According to GGA-PBEsol, AgLa3O6 in P2/m, no. 10 (using the La3CuO6 cell parameters) has an elastic Debye temperature θD of 388.3 K.